{"compound": "Ni4CuSb", "space_group": "C2/m", "method": "r²SCAN", "elastic stiffness constant C11 [GPa]": 284, "elastic stiffness constant C12 [GPa]": 161, "elastic stiffness constant C13 [GPa]": 139, "elastic stiffness constant C22 [GPa]": 248, "elastic stiffness constant C23 [GPa]": 152, "elastic stiffness constant C33 [GPa]": 256}
{"compound": "SrCa2O3", "space_group": "P-3m1", "system": "hole carriers", "method": "r2SCAN with spin–orbit coupling", "absolute Seebeck coefficient S(T = 300 K) at doping level N = 1e+18 cm⁻³ [μV/K]": 654, "absolute Seebeck coefficient S(T = 300 K) at doping level N = 1e+19 cm⁻³ [μV/K]": 457, "absolute Seebeck coefficient S(T = 300 K) at doping level N = 1e+20 cm⁻³ [μV/K]": 267, "absolute Seebeck coefficient S(T = 300 K) at doping level N = 1e+21 cm⁻³ [μV/K]": 110}
{"compound": "Li3UV2S6", "space_group": "C2/m", "method": "r²SCAN", "effective DOS Nv (T = 300 K) [cm⁻³]": 2.3e+20, "splitting between the top valence band and the next same-spin band [eV]": 0.12, "magnitude of the VBM offset between spin channels [eV]": 1.65}
{"compound": "FeCoSi", "space_group": "Pnma", "method": "r²SCAN", "total magnetic moment per atom [μB per atom]": 1.14}